{"formula": "orthorhombic K₂CuTaSe₄", "sg": "Fddd", "xc": "r2SCAN+rVV10", "centre of gravity of the occupied Se 4p states with respect to the top of the valence band [eV]": -2.31}
{"formula": "monoclinic K₂NpSnSe₄", "sg": "P2/m", "xc": "r2SCAN+rVV10", "centre of gravity of the occupied Sn 5s states with respect to the top of the valence band [eV]": -5.36, "tin 5p occupation number per atom": 1.7, "selenium 4p occupation number per atom": 4.7, "centre of gravity of the occupied Se 4p states with respect to the top of the valence band [eV]": -2.46}
{"formula": "orthorhombic BaLuCuTe₂Se", "sg": "Cmcm", "xc": "r2SCAN+rVV10", "centre of gravity of the occupied Cu 3d states with respect to the top of the valence band [eV]": -2.11, "tellurium 5s occupation number per atom": 1.8, "centre of gravity of the occupied Te 5s states with respect to the top of the valence band [eV]": -10.95, "tellurium 5p occupation number per atom": 4.9, "centre of gravity of the occupied Te 5p states with respect to the top of the valence band [eV]": -2.52, "selenium 4p occupation number per atom": 5.0}
{"formula": "KIn5I6", "sg": "C2/m", "xc": "r2SCAN+rVV10", "centre of gravity of the occupied I 5p states with respect to the top of the valence band [eV]": -2.63}
{"formula": "tetragonal Cs₂Yb₂BiAs", "sg": "P4mm", "xc": "r2SCAN+rVV10", "centre of gravity of the occupied Bi 6s states with respect to the top of the valence band [eV]": -10.82, "bismuth 6p occupation number per atom": 4.1, "centre of gravity of the occupied Bi 6p states with respect to the top of the valence band [eV]": -2.20, "arsenic 4s occupation number per atom": 1.5, "centre of gravity of the occupied As 4s states with respect to the top of the valence band [eV]": -10.56, "arsenic 4p occupation number per atom": 4.2}
{"formula": "monoclinic Cs₂PbZn₂Se₄", "sg": "C2/m", "xc": "r2SCAN+rVV10", "centre of gravity of the occupied Zn 3d states with respect to the top of the valence band [eV]": -6.82, "selenium 4p occupation number per atom": 5.1, "centre of gravity of the occupied Se 4p states with respect to the top of the valence band [eV]": -2.17}
{"formula": "SbI2Br3Cl6", "sg": "C2/m", "xc": "r2SCAN+rVV10", "centre of gravity of the occupied Br 4p states with respect to the top of the valence band [eV]": -1.95, "chlorine 3p occupation number per atom": 5.4, "centre of gravity of the occupied Cl 3p states with respect to the top of the valence band [eV]": -1.65}
{"formula": "triclinic KHg₂AlBr₄", "sg": "P1", "xc": "r2SCAN+rVV10", "centre of gravity of the occupied Br 4p states with respect to the top of the valence band [eV]": -3.34}